First-principles data

Within r2SCAN+rVV10 with HSE06 band edges, a Rb interstitial (Rb_i) in K2NiF4-type rubidium tetrachlorocadmate (at the chemical potential limit most favorable to the defect) (remark: further charges may be stable) is found to have a midgap formation energy of 0.05 eV.
An Os-on-Mg antisite (Os_Mg) in Os2Mg4LiH13 (P6_3/mmc) (4e site (0, 0, 0.15), in equilibrium with the decomposition products of the host) was studied in r2SCAN with HSE06 band edges (remark: further charges may be stable), where its midgap formation energy equals 5.06 eV.
Within r2SCAN with HSE06 band edges, an Al dopant on a Si site (Al_Si) in potassium disilicate (Cc) (Wyckoff 4a (0.1, 0.27, 0.22), at the chemical potential limit that most favors the defect) is found to have a midgap formation energy of 0.81 eV.
Within r2SCAN with HSE06 band edges, a F-on-O antisite (F_O) in Zr6SrO2F22 (P6_3mc) (2b position, (x, y, z) = (1/3, 2/3, 0.35), growth chemical potentials giving the defect its lowest E_form) (remark: further charges may be stable; The perfect crystal gains by a distortion that a defect or a carrier set off in another calculation, so it is probably unstable at 0 K, and these numbers are for the undistorted form) is found to have a midgap formation energy of -2.25 eV.
A H interstitial (H_i) in hafnium oxide (Pca2_1) (at the chemical potential limit most favorable to the defect) was studied in r2SCAN with HSE06 band edges, where its midgap formation energy equals 1.28 eV.
A Sn dopant on an In site (Sn_In) in thortveitite-type indium disilicate (at the chemical potential limit most favorable to the defect) was studied in r2SCAN with HSE06 band edges (remark: further charges may be stable), where its midgap formation energy equals -0.58 eV.
Within r2SCAN with HSE06 band edges, interstitial O in α-AgGaO2 (R-3m) (in equilibrium with the phases into which the crystal would decompose) is found to have a midgap formation energy of 3.16 eV.
Si on B's site in K3B6O10Br (R3m) (site 9b at 0.25 0.75 0.34, in the growth that favours it most) was studied in r2SCAN with HSE06 band edges, where its midgap formation energy equals 0.99 eV.